First-principles data

Task: estimate the HSE06 + SOC result for the InGaAs (In fraction 0.5)–InAsP (P fraction 0.5625) heterointerface on InP(001).
Answer: electron barrier from the first layer into the second 0.088 eV, hole barrier from the first layer into the second 0.157 eV, calculated first layer's gap 0.652 eV and calculated second layer's gap 0.896 eV

Task: estimate the HSE06 + SOC result for the MgS–CdMgS (Cd fraction 0.625) heterointerface on GaAs(110).
Answer: electron barrier from the first layer into the second -0.956 eV, hole barrier from the first layer into the second -0.763 eV, calculated first layer's gap 4.532 eV and calculated second layer's gap 2.813 eV

Task: estimate the HSE06 + SOC result for the Al0.125Ga0.875As0.75Sb0.25–Ge heterointerface on Ge(110) (remark: this method failed a lab check: barrier for electrons).
Answer: electron barrier from the first layer into the second -0.155 eV

Q: What does HSE06 + SOC give for the In0.9375Ga0.0625As0.875Sb0.125–Al0.375Ga0.625As0.0625Sb0.9375 heterointerface on Al0.1875Ga0.8125Sb(001)?
A: The electron barrier from the first layer into the second is 1.14 eV, the hole barrier from the first layer into the second is -0.289 eV, the calculated first layer's gap is 0.139 eV and the calculated second layer's gap is 0.990 eV.

Task: estimate the HSE06 + SOC result for Ge0.96875Sn0.03125/Si0.75Ge0.25 on Si0.75Ge0.25(001).
Answer: electron barrier from the first layer into the second -0.327 eV, hole barrier from the first layer into the second 0.854 eV, calculated first layer's gap 0.493 eV and calculated second layer's gap 1.02 eV

Q: What does a dielectric-dependent hybrid + SOC give for the β-AlIn0.5Ga0.5O3–β-Al0.75In0.25GaO3 heterointerface on β-Ga2O3(−201)?
A: The electron barrier from the first layer into the second is 0.208 eV, the calculated first layer's gap is 5.128 eV and the calculated second layer's gap is 5.527 eV.

Task: estimate the a dielectric-dependent hybrid + SOC result for the K0.5Na0.5Ta0.75Nb0.25O3–Ba0.5Pb0.5TiO3 heterointerface on SrTiO3(001) (remark: this method failed a lab check: barrier for electrons).
Answer: electron barrier from the first layer into the second -0.048 eV

Q: What does a dielectric-dependent hybrid + SOC give for the Na0.5Ag0.5NbO3–KNbO3 heterointerface on SrTiO3(001) (remark: this method failed a lab check: barrier for electrons)?
A: The electron barrier from the first layer into the second is -0.229 eV.

Task: estimate the HSE06 + SOC result for the GaAsSb (Sb fraction 0.875)–AlAs heterointerface on Al0.4375Ga0.5625As0.625Sb0.375(110).
Answer: electron barrier from the first layer into the second 0.0866 eV, hole barrier from the first layer into the second 1.38 eV, calculated first layer's gap 0.378 eV and calculated second layer's gap 1.85 eV

Task: estimate the HSE06 + SOC result for Al0.625Ga0.375Sb/Zn0.9375Cd0.0625Te on Al0.0625Ga0.9375Sb(110) (remark: this method failed a lab check: barrier for electrons).
Answer: electron barrier from the first layer into the second 0.063 eV

Q: What does HSE06 + SOC give for In0.6875Al0.1875Ga0.125As/InAs0.25P0.75 on InP(001)?
A: The electron barrier from the first layer into the second is 0.0783 eV, the hole barrier from the first layer into the second is 0.221 eV, the calculated first layer's gap is 0.794 eV and the calculated second layer's gap is 1.09 eV.

Task: estimate the HSE06 + SOC result for the MgSTe (Te fraction 0.6875)–CdSTe (Te fraction 0.6875) heterointerface on MgS0.3125Te0.6875(001).
Answer: electron barrier from the first layer into the second -1.166 eV, hole barrier from the first layer into the second -0.472 eV, calculated first layer's gap 2.741 eV and calculated second layer's gap 1.103 eV